Within DFT-PBEsol, CaCd2Sb2 [P-3m1, No. 164] is found to have a volume of the unit cell (5 atoms) of 138.6 Å³. Al2Ga3P5 [R3m, No. 160] was studied in DFT-PBEsol, where its volume of the unit cell (hexagonal axes) equals 607.2 Å³ and its number of formula units Z equals 3.